Formula & Space group & System & Method & Remark & Result \\
\hline
CdSiAsP & Cc & Li on Cd's site & r²SCAN with HSE06 band edges & - & acceptor ionization energy (0/1-) 0.02 eV; (0/1-) CTL below the CBM 1.79 eV \\
α-Al$_2$O$_3$ & R-3c & F substituting for O adjacent to Mg substituting for Al (FO–MgAl) & HSE06 & - & (1+/0) CTL above the VBM 0.29 eV; donor ionization energy (1+/0) 7.81 eV; (0/2-) CTL above the VBM 7.97 eV; (0/2-) CTL below the CBM 0.13 eV \\
Bi$_4$Ge$_3$O$_{12}$ & I-43d & Pb substituting for Bi (PbBi) & r²SCAN with HSE06 band edges & - & acceptor ionization energy (0/1-) 1.37 eV; (0/1-) CTL below the CBM 3.58 eV \\
monoclinic As$_2$Se$_3$ & P2$_1$/c & F substituting for Se (FSe), 4e (0.13, 0.62, 0.6) & DD-RSH-CAM & - & (1+/0) CTL above the VBM 1.13 eV; donor ionization energy (1+/0) 1.13 eV; acceptor ionization energy (0/1-) 1.54 eV; (0/1-) CTL below the CBM 0.72 eV \\
Cd$_3$BeTe$_4$ & I-42m & interstitial H (H$_\text{i}$) & HSE06 & - & (1+/1-) CTL above the VBM 0.96 eV; (1+/1-) CTL below the CBM 1.10 eV \\
In$_2$O$_3$ glass & - & Ge substituting for In (GeIn), avg. over sites & HSE06 & this method failed its lab check; a learned potential made the glass; only 1 of 6 sites gave a value & (1+/0) CTL above the VBM 3.20 eV; donor ionization energy (1+/0) -1.29 eV; acceptor ionization energy (0/1-) 2.03 eV; (0/1-) CTL below the CBM -0.12 eV \\
Cu$_6$Zn$_3$Sn$_3$Se$_4$S$_8$ & Cm & N substituting for Se (NSe), Wyck. 2a, frac. coords. 0.22 0 0.42 & r²SCAN with HSE06 band edges & - & acceptor ionization energy (0/1-) 0.05 eV; (0/1-) CTL below the CBM 0.88 eV \\
ordered CdSe$_{0.5}$S$_{0.5}$ & P3m1 & Li substituting for Cd (LiCd), Wyck. 1a, frac. coords. 0 0 0 & r²SCAN+rVV10 with HSE06 band edges & - & acceptor ionization energy (0/1-) 0.12 eV; (0/1-) CTL below the CBM 1.61 eV \\
YVO$_4$ & Cmcm & Co substituting for Y (Co$_\text{Y}$) & r²SCAN with HSE06 band edges & - & (1-/2-) CTL above the VBM 4.60 eV \\
MgAl$_2$SiN$_4$ & I-42m & P substituting for Si (PSi) & r²SCAN with HSE06 band edges & - & (1+/0) CTL above the VBM 4.40 eV; donor ionization energy (1+/0) 0.08 eV \\
Hg$_2$P$_2$O$_7$·2H$_2$O & P-1 & N substituting for O (NO), Wyckoff position 2i (0.12, 0.17, 0.56) & HSE06 & - & (1+/1-) CTL above the VBM 2.13 eV; (1+/1-) CTL below the CBM 1.64 eV \\
amorphous HfSiO4 & - & interstitial Ni, mean over sites & r²SCAN & the same calculation in HSE06 failed its lab check; a learned potential made the glass & (3+/2+) CTL above the VBM -0.46 eV; (2+/1+) CTL above the VBM 2.16 eV; (1+/0) CTL above the VBM 3.34 eV \\
quartz-type GeO$_2$ & - & oxygen divacancy (VO–VO) & r²SCAN & v_O–v_O(+4) may not be converged; v_O–v_O(+2) may not be converged & (4+/2+) CTL above the VBM 1.36 eV \\
Li$_3$BN$_2$ & P2$_1$/c & Co substituting for Li (CoLi), 4e (0.24, 0.21, 0.31) & HSE06 & - & (1+/0) CTL above the VBM 2.76 eV; donor ionization energy (1+/0) 1.95 eV; acceptor ionization energy (0/1-) 3.71 eV; (0/1-) CTL below the CBM 0.99 eV; (1-/2-) CTL above the VBM 4.30 eV; (1-/2-) CTL below the CBM 0.40 eV \\
Ba3In2P4 & C2/c & C on P's site, site 8f at 0.16 0.09 0.57 & HSE06 & - & (3+/2+) CTL above the VBM 0.06 eV; (3+/2+) CTL below the CBM 1.76 eV; acceptor ionization energy (0/1-) 0.56 eV; (0/1-) CTL below the CBM 1.26 eV \\
KNbS$_2$ & P6$_3$/mmc & N substituting for S (NS) & r²SCAN with HSE06 band edges & - & acceptor ionization energy (0/1-) 0.09 eV; (0/1-) CTL below the CBM 1.20 eV \\
BaYAgSe$_3$ & Cmcm & Ag monovacancy (VAg) & r²SCAN+rVV10 with HSE06 band edges & - & acceptor ionization energy (0/1-) 0.03 eV; (0/1-) CTL below the CBM 2.04 eV \\
InO & I4/mmm & C on O's site & HSE06 & - & (4+/3+) CTL above the VBM 0.09 eV; (4+/3+) CTL below the CBM 1.54 eV; (3+/2+) CTL above the VBM 0.09 eV; (3+/2+) CTL below the CBM 1.54 eV; (2+/1-) CTL above the VBM 1.24 eV; (2+/1-) CTL below the CBM 0.39 eV \\
Ruddlesden-Popper K3Zn2F7 & - & K on Zn's site & r²SCAN with HSE06 band edges & further charges may be stable & acceptor ionization energy (0/1-) 1.77 eV; (0/1-) CTL below the CBM 4.86 eV \\
ordered MgSe$_{0.5}$S$_{0.5}$ & R-3m & S monovacancy (VS) & HSE06 & - & (2+/1+) CTL above the VBM 1.74 eV; (2+/1+) CTL below the CBM 1.16 eV; (1+/0) CTL above the VBM 1.98 eV; donor ionization energy (1+/0) 0.92 eV \\
Ba(OH)Br & Pnma & Br self-interstitial (Br$_\text{i}$) & HSE06 & - & (1+/0) CTL above the VBM 1.99 eV; donor ionization energy (1+/0) 3.76 eV; acceptor ionization energy (0/1-) 2.18 eV; (0/1-) CTL below the CBM 3.57 eV \\
CuSCN & P63mc & interstitial S & r²SCAN with HSE06 band edges & - & acceptor ionization energy (0/1-) 1.61 eV; (0/1-) CTL below the CBM 1.59 eV; (1-/2-) CTL above the VBM 2.43 eV; (1-/2-) CTL below the CBM 0.77 eV \\
Cd$_3$O$_2$S & Cc & Cd monovacancy (VCd), Wyck. 4a, frac. coords. 0.06 0.23 0.51 & HSE06 & further charges may be stable & (1+/0) CTL above the VBM 1.13 eV; donor ionization energy (1+/0) 0.01 eV \\
monoclinic ZrO2 & P21/c & N on O's site & HSE06 & - & (5+/4+) CTL above the VBM 0.85 eV; (5+/4+) CTL below the CBM 4.36 eV; (4+/2+) CTL above the VBM 1.48 eV; (4+/2+) CTL below the CBM 3.73 eV; (2+/1-) CTL above the VBM 1.81 eV; (2+/1-) CTL below the CBM 3.40 eV \\
BCl$_{2}$KO$_{3}$Zn$_{2}$ & R32 & Cl vacancy (V$_\text{Cl}$) & DD-RSH-CAM & - & (1+/0) CTL above the VBM 6.30 eV; donor ionization energy (1+/0) 2.38 eV; acceptor ionization energy (0/1-) 7.11 eV; (0/1-) CTL below the CBM 1.57 eV \\
Bi2Te3 & C2/m & O on Te's site, site 4i at 0.36 0 0.5 & HSE06 & - & (2+/0) CTL above the VBM 0.11 eV; (2+/0) CTL below the CBM 0.43 eV \\
Rb2NaHoF6 & I4/m & O on F's site, site 4e at 0 0 0.26 & r²SCAN with HSE06 band edges & 4f levels left out & (2+/1+) CTL above the VBM 0.74 eV; (2+/1+) CTL below the CBM 8.15 eV; (1+/0) CTL above the VBM 2.04 eV; donor ionization energy (1+/0) 6.85 eV; acceptor ionization energy (0/1-) 4.71 eV; (0/1-) CTL below the CBM 4.18 eV \\
quartz (SiO$_2$) & P3$_2$21 & F substituting for O adjacent to an O monovacancy (FO–VO) & HSE06 & - & (1+/0) CTL above the VBM 5.01 eV; donor ionization energy (1+/0) 2.78 eV; acceptor ionization energy (0/1-) 5.37 eV; (0/1-) CTL below the CBM 2.41 eV \\
wurtzite AlN & P6$_3$mc & Si substituting for Al adjacent to a N monovacancy (SiAl–VN) & PBE0 & Si_Al–v_N(-4) may not be converged & (3-/4-) CTL above the VBM 5.87 eV \\
Y$_4$Al$_2$O$_9$ & P2$_1$/c & O monovacancy (VO), 4e (0.08, 0.51, 0.39) & DD-RSH-CAM & further charges may be stable & (2+/1+) CTL above the VBM 4.71 eV; (2+/1+) CTL below the CBM 2.99 eV; (1+/0) CTL above the VBM 5.72 eV; donor ionization energy (1+/0) 1.98 eV \\
K2NiF4-type Ba$_2$SnO$_4$ & - & K substituting for Ba (KBa) & DD-RSH-CAM & further charges may be stable & acceptor ionization energy (0/1-) 1.83 eV; (0/1-) CTL below the CBM 3.90 eV \\
Na$_2$Se$_3$ & Pnma & As substituting for Se (AsSe), on the 4c site with fractional coordinates (0.38, 0.25, 0.2) & HSE06 & - & (1+/0) CTL above the VBM 0.11 eV; donor ionization energy (1+/0) 1.29 eV; acceptor ionization energy (0/1-) 1.18 eV; (0/1-) CTL below the CBM 0.21 eV \\